formula & symmetry & functional & result & lab value \\
\hline
Mn1 Na1 O4 V1 & Cmcm & r2SCAN meta-GGA & ρ 3.72 g/cc; E_hull (compound itself excluded from the hull) 5 meV/atom; cohesive energy Ec 5.29 eV/atom & - \\
Na2RuTaO6 & R-3 & r2SCAN meta-GGA & ρ 5.62 g/cc; E_hull (compound itself excluded from the hull) 16 meV/atom; cohesive energy Ec 5.48 eV/atom & - \\
CdSO3 & P21/c & r2SCAN meta-GGA & ρ 4.60 g/cc; E_hull (compound itself excluded from the hull) 106 meV/atom; cohesive energy Ec 3.86 eV/atom & - \\
EuNb2Si2C & P4/mmm & r2SCAN meta-GGA & ρ 6.41 g/cc; cohesive energy Ec 5.89 eV/atom; DOS(EF) 0.54 per eV per atom & - \\
Li1 Mn2 O4 & Pmn21 & r2SCAN+U & ρ 4.36 g/cc; E_hull (compound itself excluded from the hull) 52 meV/atom; DOS(EF) 0.30 per eV per atom & Li1 Mn2 O4 (spinel, Fd-3m): density = 4.2 g/cm³ (theoretical (X-ray) density) \\
Ir2 Os1 V2 Zn1 & P-4m2 & r2SCAN meta-GGA & ρ 15.06 g/cc; cohesive energy Ec 5.91 eV/atom; DOS(EF) 0.57 per eV per atom & - \\
Ti3As2S6 & R-3m & r2SCAN+rVV10 & ρ 3.68 g/cc; E_hull (compound itself excluded from the hull) 4 meV/atom; cohesive energy Ec 4.81 eV/atom; DOS(EF) 0.22 per eV per atom & - \\
Cs2 Se4 W1 & I41/a & r2SCAN meta-GGA & ρ 3.18 g/cc; E_hull (compound itself excluded from the hull) 58 meV/atom; cohesive energy Ec 3.78 eV/atom & - \\
1T-HfTe2 & P-3m1 & r2SCAN+D4 & ρ 7.62 g/cc; E_hull (compound itself excluded from the hull) -133 meV/atom; DOS(EF) 0.10 per eV per atom & - \\
Ba2YbTaO6 & Fm-3m & DFT (PBE) & ρ 7.92 g/cc; E_hull (compound itself excluded from the hull) -42 meV/atom; cohesive energy Ec 6.25 eV/atom; DOS(EF) 1.06 per eV per atom & - \\
Cu1 Na1 Se1 & P63/mmc & r2SCAN meta-GGA & ρ 4.60 g/cc; E_hull (compound itself excluded from the hull) 25 meV/atom; cohesive energy Ec 3.23 eV/atom & - \\
P4 Y3 Yb2 & R-3m & r2SCAN meta-GGA & ρ 5.41 g/cc; E_hull (compound itself excluded from the hull) 44 meV/atom; cohesive energy Ec 4.93 eV/atom; DOS(EF) 0.86 per eV per atom & - \\